First-principles data

NbZn2Ga in P4/mmm, -1.5% uniaxial strain parallel to [100] by HSE06 (remark: without LO-TO splitting) → highest-frequency Γ mode without LO–TO splitting 255 cm⁻¹
Ni4AgSe8 in F-43m, +0.8% uniaxial strain parallel to [111] by PBEsol+DMFT → calculated band gap Eg 0.00 eV
NiAlSi in Pnma by r2SCAN → bulk modulus B 150 GPa
KLi2Sb in Fm-3m by PET-OMat-S (machine-learned potential) → bulk modulus B 25 GPa